First-principles data

Within r2SCAN meta-GGA, Y2Cu5Zn5 (Pmmm) is found to have a width of hyperbolic range of 0.00 eV and a mean interband ε2 from 800 to 2500 nm of 37. Within r2SCAN meta-GGA, Mg3Au2Zn9 (No. 71) is found to have a width of hyperbolic range of 0.00 eV and a mean interband ε2 from 800 to 2500 nm of 59. Within r2SCAN meta-GGA, SrNiPdGa (R3m) is found to have a width of hyperbolic range of 0.34 eV and a mean interband ε2 from 800 to 2500 nm of 13. Within r2SCAN meta-GGA, BaMg2PtZn (I4mm) is found to have a width of hyperbolic range of 0.00 eV and a mean interband ε2 from 800 to 2500 nm of 47. Nb2Cu3Zn (No. 194) was studied in r2SCAN meta-GGA, where its width of hyperbolic range equals 0.00 eV and its mean interband ε2 from 800 to 2500 nm equals 46. Within r2SCAN+rVV10, Ni5AlTe2 (No. 139) is found to have a width of hyperbolic range of 0.00 eV and a mean interband ε2 from 800 to 2500 nm of 33. Within r2SCAN meta-GGA, Mg3Ag4Ga (No. 71) is found to have a width of hyperbolic range of 0.00 eV and a mean interband ε2 from 800 to 2500 nm of 36. CaRhSn (P-62m) was studied in r2SCAN meta-GGA, where its width of hyperbolic range equals 0.00 eV and its mean interband ε2 from 800 to 2500 nm equals 38. SrPdGa4 (No. 51) was studied in r2SCAN meta-GGA, where its width of hyperbolic range equals 0.00 eV and its mean interband ε2 from 800 to 2500 nm equals 36. Within r2SCAN+rVV10, AgPoBr4 (No. 66) is found to have a width of hyperbolic range of 1.92 eV and a mean interband ε2 from 800 to 2500 nm of 3.0. Ca2NiPt3Ge4 (No. 115) was studied in r2SCAN meta-GGA, where its width of hyperbolic range equals 0.00 eV and its mean interband ε2 from 800 to 2500 nm equals 42. La8CuAu2 (C2/m) was studied in r2SCAN meta-GGA, where its width of hyperbolic range equals 0.00 eV and its mean interband ε2 from 800 to 2500 nm equals 53.